DFT results

Crystal	Symmetry	Functional	Result
LiAu	F-43m	r2SCAN	theoretical Kane energy of the transition across the least direct gap 5.28 eV
Ba2Sc2O5	Ima2	r2SCAN	theoretical Kane energy of the transition across the least direct gap 0.16 eV
YInSiO4	Pnma	r2SCAN	theoretical Kane energy of the transition across the least direct gap 1.50 eV
La2TiVO6	P21/c	r2SCAN+U	theoretical Kane energy of the transition across the least direct gap 0.08 eV; theoretical height of the onset of absorption above the band gap 0.16 eV; birefringence at 589 nm 0.137; refractive index at 589 nm 1.76